Computed values

| formula | symmetry | system | method | remark | result | expt. |
|---|---|---|---|---|---|---|
| FeMn2Mo3W3Nb3 | Imm2 | - | TM | doubtful: it includes the strain energy of another functional's geometry | energy of formation -0.01 eV/atom | - |
| Ti4Mo3Ir | Pmmm | - | r2SCAN | - | plasma frequency 5.99 eV; rms Fermi velocity 4.32 ×10⁵ m/s; resistivity times mean free path 6.66 ×10⁻¹⁶ Ω m²; lowest plasma frequency 4.91 eV; highest plasma frequency 7.25 eV; resistivity times mean free path along best axis 4.50 ×10⁻¹⁶ Ω m² | - |
| Sr2Ta2O7(010)/Au2O3(110) interface | - | - | r²SCAN+rVV10 with HSE06 band edges | - | valence offset (film less substrate) -1.16 eV; conduction offset (film less substrate) 0.699 eV | - |
| 21R-SiC | - | (10-11) surface plane, terminated by Si over C, Si, C and Si, from the bulk band edges | HSE06 | - | surface ionization energy 6.24 eV | SiC (cubic, F-43m): surface ionisation energy 7 eV (photoemission threshold) |